## Ge₂N₂O (Cmc2₁), +3.38% shear deformation between [100] and [010]
r2SCAN results
calculated VBM–CBM gap: 3.31 eV

## ScAg2InS4 (P2/m)
HSE06 results
calculated VBM–CBM gap: 2.01 eV

## K₂NaH₂F (Cm), -2.4% (001) biaxial strain
HSE06 results
calculated VBM–CBM gap: 4.51 eV

## Zn₃PI₃ (Pm)
B1WC results
calculated VBM–CBM gap: 2.93 eV